DFT results

r2SCAN predicts that tetragonal Pt₅InSi (P4/mmm, tetragonal) has a CV,m at 50 K of 71.4 J/(mol K), a CV,m at 100 K of 123.9 J/(mol K), a CV,m at 200 K of 156.1 J/(mol K), a CV,m at 298 K of 165.2 J/(mol K), a CV,m at 600 K of 172.2 J/(mol K) and a CV,m at 1000 K of 173.6 J/(mol K).
PBEsol+DMFT gives rhombohedral LiRuSb₂O₆ (R3, rhombohedral) an electronic specific heat coefficient of 24.09 mJ/(mol K²).
r2SCAN gives orthorhombic FeSeS (Pmn2₁, orthorhombic) a vib. entropy (50 K) of 1.8 J/(mol K), a vib. entropy (100 K) of 12.3 J/(mol K), a vib. entropy (200 K) of 41.1 J/(mol K), a vib. entropy (298 K) of 65.4 J/(mol K), a vib. entropy (600 K) of 113.7 J/(mol K) and a vib. entropy (1000 K) of 150.9 J/(mol K).
As measured, Ir (Fm-3m) has a density of 22420 kg/m³, or 22.42 g/cm³ (at STP). As measured, Ir (fcc, Fm-3m) has a cohesive energy of 6.93 eV per atom (0 K) and a Sommerfeld coefficient of 3.1 mJ/(mol K²). r2SCAN predicts that tetragonal Ir (P4₂/mnm, tetragonal) has an energy above the convex hull of 153 meV atom⁻¹, a cohesive energy Ec of 6.97 eV/atom, a D(EF) of 1.20 per eV per atom, a bare Sommerfeld coefficient of 2.84 mJ/(mol K²), a density of 22.12 g/cc and a SOC-corrected formation energy of 0.147 eV/atom.
PBEsol+DMFT predicts that a (0001)-oriented surface of rhombohedral La₂Pd₆Al (R3̄m, rhombohedral) (5.8 Å thick) has an electronic specific heat coefficient of 7.983 mJ/(mol K²).
PBEsol+DMFT gives a (100)-oriented surface of orthorhombic Co₂Ge (Pnma, orthorhombic) (4.9 Å thick) an electronic specific heat coefficient of 63.21 mJ/(mol K²).
r2SCAN gives orthorhombic YFe₁₀Si₂ (Immm, orthorhombic) an energy above the convex hull of 38 meV atom⁻¹, a cohesive energy Ec of 4.81 eV/atom, a D(EF) of 0.59 per eV per atom, a bare Sommerfeld coefficient of 18.2 mJ/(mol K²) and a density of 6.94 g/cc.
r2SCAN predicts that CaPdGa2Al4 (P4/mmm) has an energy above the convex hull of 0.0 meV atom⁻¹, a cohesive energy Ec of 3.83 eV/atom, a D(EF) of 0.28 per eV per atom, a bare Sommerfeld coefficient of 5.20 mJ/(mol K²) and a density of 4.41 g/cc.